formula  space group  theory  result
BiNiIn2O6  R3  r2SCAN+U  mean Bader charge (Bi) 2.14 e; mean Bader charge (Ni) 1.35 e; mean Bader charge (In) 1.94 e; mean Bader charge (O) -1.23 e
Ni3TiSn2(PO4)6  R3  r2SCAN+U  mean Bader charge (Ni) 1.45 e; mean Bader charge (Ti) 2.45 e; mean Bader charge (Sn) 2.68 e; mean Bader charge (P) 3.89 e; mean Bader charge (O) -1.48 e
Tl2YNpCl8  P2/m  r2SCAN+U  mean Bader charge (Tl) 0.78 e; mean Bader charge (Y) 2.19 e; mean Bader charge (Np) 2.12 e; mean Bader charge (Cl) -0.74 e
LiCaPb  P-6m2  r²SCAN  mean Bader charge (Li) 0.85 e; mean Bader charge (Ca) 1.33 e; mean Bader charge (Pb) -2.18 e
Au3F8  P21/c  r2SCAN+rVV10  mean Bader charge (Au) 1.47 e; mean Bader charge (F) -0.55 e
Np2SnCl8  C2/m  r2SCAN+rVV10  mean Bader charge (Np) 2.09 e; mean Bader charge (Sn) 1.36 e; mean Bader charge (Cl) -0.69 e
Cs2GeSe4  C2/m, no. 12  r2SCAN+rVV10  mean Bader charge (Cs) 0.81 e; mean Bader charge (Ge) 1.02 e; mean Bader charge (Se) -0.66 e
Ba3La2MoO9  P-3m1, no. 164  r²SCAN  mean Bader charge (Ba) 1.60 e; mean Bader charge (La) 2.06 e; mean Bader charge (Mo) 2.91 e; mean Bader charge (O) -1.32 e
TiTaGaN  P-6m2  r²SCAN  mean Bader charge (Ti) 1.44 e; mean Bader charge (Ta) 1.17 e; mean Bader charge (Ga) -0.77 e; mean Bader charge (N) -1.84 e
SrBiInCl6  P-31c, no. 163  r2SCAN+rVV10  mean Bader charge (Sr) 1.63 e; mean Bader charge (Bi) 1.75 e; mean Bader charge (In) 0.85 e; mean Bader charge (Cl) -0.71 e
copper zinc silicon selenide  I-4, no. 82  r²SCAN  mean Bader charge (Cu) 0.42 e; mean Bader charge (Zn) 0.82 e; mean Bader charge (Si) 2.08 e; mean Bader charge (Se) -0.94 e
BaGdAuSe3  Cmcm, no. 63  r2SCAN+rVV10  mean Bader charge (Ba) 1.46 e; mean Bader charge (Gd) 1.85 e; mean Bader charge (Au) -0.23 e; mean Bader charge (Se) -1.03 e
ZrMnCoSi2  I-4m2, no. 119  r²SCAN  mean Bader charge (Zr) 1.62 e; mean Bader charge (Mn) 0.35 e; mean Bader charge (Co) -0.38 e; mean Bader charge (Si) -0.79 e
Tl2Cu2ThSe4  C2/m, no. 12  r2SCAN+rVV10  mean Bader charge (Tl) 0.57 e; mean Bader charge (Cu) 0.34 e; mean Bader charge (Th) 2.17 e; mean Bader charge (Se) -1.00 e
C19H11Cl2CuN3OS2  P-1, no. 2  r2SCAN+rVV10  mean Bader charge (Cl) -0.70 e
CeRuSn  C2/m  r²SCAN  mean Bader charge (Ce) 1.21 e; mean Bader charge (Ru) -0.94 e; mean Bader charge (Sn) -0.27 e
MnFeGa  Pnma, no. 62  r²SCAN  mean Bader charge (Mn) 0.36 e; mean Bader charge (Fe) -0.05 e; mean Bader charge (Ga) -0.32 e
NaGaPo2  I4/mcm, no. 140  r2SCAN+rVV10  mean Bader charge (Na) 0.85 e; mean Bader charge (Ga) 0.51 e; mean Bader charge (Po) -0.68 e
Cs2Ba3Cu2Sb2S10  C2/m, no. 12  r2SCAN+rVV10  mean Bader charge (Cs) 0.80 e; mean Bader charge (Ba) 1.51 e; mean Bader charge (Cu) 0.46 e; mean Bader charge (Sb) 1.10 e; mean Bader charge (S) -0.92 e
Hf6RuZn5  Cmmm, no. 65  r²SCAN  mean Bader charge (Hf) 1.21 e; mean Bader charge (Ru) -2.06 e; mean Bader charge (Zn) -1.05 e
Rb3K2TlF6  C2/m, no. 12  r²SCAN  mean Bader charge (Rb) 0.88 e; mean Bader charge (K) 0.88 e; mean Bader charge (Tl) 0.82 e; mean Bader charge (F) -0.87 e
MgSc2TaN4  P2/m  r²SCAN  mean Bader charge (Mg) 1.72 e; mean Bader charge (Sc) 1.83 e; mean Bader charge (Ta) 2.37 e; mean Bader charge (N) -1.94 e
K3RuO5  P3_121, no. 152  r²SCAN  mean Bader charge (K) 0.86 e; mean Bader charge (Ru) 2.29 e; mean Bader charge (O) -0.98 e
MnNiSb6  C2/m, no. 12  r²SCAN  mean Bader charge (Mn) 0.56 e; mean Bader charge (Ni) -0.23 e; mean Bader charge (Sb) -0.05 e
C38H12F10N4  P-1, no. 2  r2SCAN+rVV10  mean Bader charge (C) 0.29 e; mean Bader charge (H) 0.07 e; mean Bader charge (N) -1.29 e; mean Bader charge (F) -0.67 e
Ti2Fe21B6  Fm-3m  r²SCAN  mean Bader charge (Ti) 1.34 e; mean Bader charge (Fe) 0.14 e; mean Bader charge (B) -0.93 e
Rh3Ge2  Cmcm, no. 63  r²SCAN  mean Bader charge (Rh) -0.30 e; mean Bader charge (Ge) 0.46 e
Sr3In7Ga4  C2/m, no. 12  r²SCAN  mean Bader charge (Sr) 1.35 e; mean Bader charge (In) -0.24 e; mean Bader charge (Ga) -0.59 e
EuSi6  Cmcm, no. 63  r²SCAN  mean Bader charge (Eu) 1.34 e; mean Bader charge (Si) -0.22 e
Mg17PdZn11  Cm  r²SCAN  mean Bader charge (Mg) 1.42 e; mean Bader charge (Pd) -3.21 e; mean Bader charge (Zn) -1.90 e
MgIrSn4  I4/mcm, no. 140  r²SCAN  mean Bader charge (Mg) 1.58 e; mean Bader charge (Ir) -1.53 e; mean Bader charge (Sn) -0.01 e
AgIrTeO6  P-31c, no. 163  r²SCAN  mean Bader charge (Ag) 0.93 e; mean Bader charge (Ir) 2.00 e; mean Bader charge (Te) 3.24 e; mean Bader charge (O) -1.03 e